First-principles data

At the LDA level, InAl2P2Bi (Cm) shows a cell volume (Z = 2) of 295.5 Å³.
At the PET-OMat-S (machine-learned potential) level, In6MoO12 (R-3) shows a cell volume (hexagonal axes, Z = 3) of 728.5 Å³ and a volume per atom of 12.78 Å³.
At the PBEsol level, CuCd2GaTe4 (I-42m) shows a cell volume (Z = 2) of 484.5 Å³.
At the r2SCAN level, BaTiAs2 (Cmce) shows a cell volume of 963.2 Å³ and a number of formula units Z of 8.
At the BLYP level, B2 ScAl shows a cell volume of 39.80 Å³ and a number of formula units Z of 1.
According to r2SCAN, VRuGa (I4mm) has a cell volume (6 atoms) of 81.03 Å³.
At the rev-vdW-DF2 level, orthorhombic SiS2 (Ibam) shows a cell volume of 291.5 Å³ and a number of formula units Z of 4.
At the PBEsol level, MgZn3Se2Te2 (Pm) shows a cell volume (8 atoms) of 209.2 Å³.
According to PBEsol, In2Ga2NAs3 (P3m1) has a cell volume (Z = 1) of 178.8 Å³ and a volume per atom of 22.35 Å³.
At the PET-OMat-S (machine-learned potential) level, PtCo7Ge7Si (Cm) shows a cell volume (32 atoms) of 433.6 Å³ and a volume per atom of 13.55 Å³.
According to r2SCAN, Rb5AlO4 (Pbca) has a cell volume (80 atoms) of 1768 Å³ and a volume per atom of 22.10 Å³.
According to r2SCAN, Y2Au4Ga5 (Fmmm) has a cell volume of 863.3 Å³ and a number of formula units Z of 4.
At the PET-OMat-S (machine-learned potential) level, MoTa2C3 (P-3m1) shows a cell volume of 65.78 Å³, a number of formula units Z of 1 and a volume per atom of 10.96 Å³.
According to PBE, Ge3Si (R3m) has a cell volume (hexagonal axes, 12 atoms) of 274.2 Å³.
At the r2SCAN level, LaMo2Si2C (P4/mmm) shows a cell volume (Z = 1) of 98.34 Å³.
According to PET-MAD-S 1.6 (machine-learned potential), Al2PSb (Pmc21) has a cell volume of 197.6 Å³ and a number of atoms in the cell of 8.
According to HSE06, CrMnRh4Al2 (P4/mmm) has a cell volume of 108.5 Å³ and a number of formula units Z of 1.
At the r2SCAN level, Ti4Be4Al (Immm) shows a cell volume of 235.3 Å³, a number of atoms in the cell of 18 and a volume per atom of 13.07 Å³.
At the r²SCAN+U level, Cu7Mn11O24 (P1) shows a cell volume (42 atoms) of 437.6 Å³.
At the r2SCAN level, BaCaZrSnO6 (F-43m) shows a cell volume of 558.0 Å³, a number of atoms in the cell of 40 and a volume per atom of 13.95 Å³.
At the r2SCAN level, TaFe (Pm-3m) shows a cell volume of 28.70 Å³ and a number of atoms in the cell of 2.
According to r²SCAN+rVV10, CsTaTe3 (P63/mmc) has a cell volume of 356.0 Å³ and a number of atoms in the cell of 10.
According to PBE, HfMoC (P3m1) has a cell volume (3 atoms) of 42.58 Å³.
According to r2SCAN, Pb(HCO2)2 (P21/c) has a cell volume of 231.5 Å³, a number of atoms in the cell of 18 and a volume per atom of 12.86 Å³.
At the r2SCAN level, Sc2ZrAs3 (Pnma) shows a cell volume of 488.6 Å³ and a number of atoms in the cell of 24.
At the HSE06 level, Ti (Pm-3n) shows a cell volume of 143.7 Å³ and a number of atoms in the cell of 8.
According to PBEsol, WC-type HfS (P-6m2) has a cell volume of 33.27 Å³ and a number of formula units Z of 1.
According to TPSS, Sc2VAsO8 (I-4m2) has a cell volume of 286.2 Å³, a number of formula units Z of 2 and a volume per atom of 11.92 Å³.
At the PBEsol level, CuAlS2 (P1) shows a cell volume (16 atoms) of 290.2 Å³.
At the r²SCAN+D3(BJ) level, Hf2TiS6 (C2/m) shows a cell volume of 380.8 Å³ and a number of formula units Z of 2.
According to HSE06, Ca2ZnCdSi2 (C2/m) has a cell volume of 542.0 Å³ and a number of formula units Z of 4.
According to MS2, CsCl-type TmAu has a cell volume of 42.76 Å³ and a number of formula units Z of 1.